Simulation summary

r2SCAN run on tetragonal Au₅AgSi in No. 123 finished: energy above the ground-state hull = 6 meV atom⁻¹, cohesion energy = 3.56 eV atom⁻¹, electronic density of states at the Fermi level N(E_F) = 0.29 per eV per atom, bare Sommerfeld coefficient = 4.76 mJ/(mol K²), calculated density = 15.14 g/cc, E_form (SOC) = -0.041 eV atom⁻¹
PBEsol+DMFT run on tetragonal Pt₂PdTa₃ in No. 123 finished: Sommerfeld coefficient γ = 9.078 mJ/(mol K²)
r2SCAN run on hexagonal Sn₄Au₆Ba in No. 174 finished: energy above the ground-state hull = 41 meV atom⁻¹, cohesion energy = 3.55 eV atom⁻¹, electronic density of states at the Fermi level N(E_F) = 0.30 per eV per atom, bare Sommerfeld coefficient = 7.9 mJ/(mol K²), calculated density = 11.26 g/cc, E_form (SOC) = -0.309 eV atom⁻¹
r2SCAN run on tetragonal Al₂La₃ in No. 127 finished: energy above the ground-state hull = 75 meV atom⁻¹, cohesion energy = 4.10 eV atom⁻¹, electronic density of states at the Fermi level N(E_F) = 0.97 per eV per atom, bare Sommerfeld coefficient = 11.40 mJ/(mol K²), calculated density = 4.95 g/cc
ab initio molecular dynamics (r2SCAN, at a learned potential's melting point) run on monoclinic Al₅Au₃Mg in No. 15 finished: ΔH_fus (AIMD) = 234.0 kJ/mol, (V_liquid − V_solid)/V_solid at T_m = 1.4 %, solid-phase volume V_s at the calculated T_m (AIMD) = 19.46 Å^3/atom, DFT-MD liquid density ρ_L at the computed T_m = 7.02 g/cc, electronic density of states at the Fermi energy, N(E_F), in the molten state at the predicted melting temperature (ab initio MD) = 0.35 per eV and atom
PBEsol+DMFT run on tetragonal Ni₂IrHfGe₂ in No. 99 finished: Sommerfeld coefficient γ = 12.432 mJ/(mol K²)
r2SCAN+rVV10 run on triclinic CaH₆S₄O₁₆ in No. 2 finished: heat capacity at 50 K and constant volume = 100 J/(mol K), heat capacity at 100 K and constant volume = 173 J/(mol K), heat capacity at 200 K and constant volume = 275 J/(mol K), heat capacity at 298 K and constant volume = 356 J/(mol K), heat capacity at 600 K and constant volume = 508 J/(mol K), heat capacity at 1000 K and constant volume = 586 J/(mol K)
r2SCAN run on KCo2Se2 in I4/mmm finished: vibrational contribution to the entropy at 50 K = 22.0 J/(mol K), vibrational contribution to the entropy at 100 K = 67.0 J/(mol K), vibrational contribution to the entropy at 200 K = 137.5 J/(mol K), vibrational contribution to the entropy at 298 K = 184.0 J/(mol K), vibrational contribution to the entropy at 600 K = 269.0 J/(mol K), vibrational contribution to the entropy at 1000 K = 332.5 J/(mol K)
r2SCAN, harmonic, at constant volume run on triclinic AlGa₂AsSe₃ in No. 1, element: Se finished: harmonic heat capacity C_V at 298 K (r2SCAN) = 161.7 J/(mol K)
PBEsol+DMFT run on monoclinic Ti₂Zr₃O₅ in No. 12 finished: Sommerfeld coefficient γ = 7.87 mJ/(mol K²)
r2SCAN run on monoclinic PtPd₂Fe in No. 11 finished: energy above the ground-state hull = 6 meV atom⁻¹, cohesion energy = 4.84 eV atom⁻¹, electronic density of states at the Fermi level N(E_F) = 0.56 per eV per atom, bare Sommerfeld coefficient = 5.28 mJ/(mol K²), calculated density = 13.27 g/cc, E_form (SOC) = -0.198 eV atom⁻¹
PBEsol+DMFT run on TaTiCo6 in Pmm2 finished: Sommerfeld coefficient γ = 68.104 mJ/(mol K²)
PBEsol+DMFT run on HfNb3Co8Cu4 in Pm-3m, on the lattice of HfNb3Co8Al4 finished: Sommerfeld coefficient γ = 15.98 mJ/(mol K²)
r2SCAN run on MnCo2Ga8 in Cmmm finished: energy above the ground-state hull = 38 meV atom⁻¹, cohesion energy = 3.37 eV atom⁻¹, electronic density of states at the Fermi level N(E_F) = 0.34 per eV per atom, bare Sommerfeld coefficient = 8.8 mJ/(mol K²), calculated density = 6.81 g/cc
PBEsol+DMFT run on rhombohedral Pt₃RhCa₂ in No. 166 finished: Sommerfeld coefficient γ = 5.682 mJ/(mol K²)
r2SCAN run on tetragonal RhNb in No. 123 finished: energy above the ground-state hull = 0.0 meV atom⁻¹, cohesion energy = 6.39 eV atom⁻¹, electronic density of states at the Fermi level N(E_F) = 0.79 per eV per atom, bare Sommerfeld coefficient = 3.72 mJ/(mol K²), calculated density = 10.4 g/cc
r2SCAN run on tetragonal ZnPtPdTi in No. 119 finished: energy above the ground-state hull = 16 meV atom⁻¹, cohesion energy = 4.77 eV atom⁻¹, electronic density of states at the Fermi level N(E_F) = 0.20 per eV per atom, bare Sommerfeld coefficient = 1.88 mJ/(mol K²), calculated density = 11.8 g/cc, E_form (SOC) = -0.776 eV atom⁻¹
a learned potential, harmonic, at constant volume, without any electrons' part, on a structure that the potential relaxed and DFT didn't run on monoclinic AlInTe₃ in No. 9 finished: harmonic heat capacity at 298 K by a learned potential = 118.0 J/(mol K)
r2SCAN run on monoclinic In₂Mg₇Ba₃ in No. 10 finished: energy above the ground-state hull = 84 meV atom⁻¹, cohesion energy = 2.08 eV atom⁻¹, electronic density of states at the Fermi level N(E_F) = 0.62 per eV per atom, bare Sommerfeld coefficient = 17.4 mJ/(mol K²), calculated density = 3.40 g/cc
r2SCAN run on orthorhombic AuCu₄Pt in No. 47 finished: energy above the ground-state hull = 30 meV atom⁻¹, cohesion energy = 4.21 eV atom⁻¹, electronic density of states at the Fermi level N(E_F) = 0.29 per eV per atom, bare Sommerfeld coefficient = 4.08 mJ/(mol K²), calculated density = 13.53 g/cc, E_form (SOC) = -0.094 eV atom⁻¹
r2SCAN+rVV10, harmonic run on cubic RuTeS in No. 198 finished: band-edge frequency ratio f_upper/f_lower of the first phononic bandgap calculated with r2SCAN (1 if no gap exists) = 1.09, zero-point vibrational energy (ZPVE) from the r2SCAN meta-GGA = 42.2 meV atom⁻¹, r2SCAN vibrational entropy at 298 K = 77.7 J/(mol K)
r2SCAN run on orthorhombic Rh₃Ca₃Si₂ in No. 62 finished: energy above the ground-state hull = 17 meV atom⁻¹, cohesion energy = 4.80 eV atom⁻¹, electronic density of states at the Fermi level N(E_F) = 0.46 per eV per atom, bare Sommerfeld coefficient = 8.56 mJ/(mol K²), calculated density = 5.09 g/cc
r2SCAN run on NaZn3(CO3)4 in R32 finished: energy above the ground-state hull = 40 meV atom⁻¹, cohesion energy = 5.03 eV atom⁻¹, electronic density of states at the Fermi level N(E_F) = 0.26 per eV per atom, bare Sommerfeld coefficient = 12.2 mJ/(mol K²), calculated density = 3.75 g/cc
PBEsol+DMFT run on hexagonal CrTaZrC in No. 187 finished: Sommerfeld coefficient γ = 16.680 mJ/(mol K²)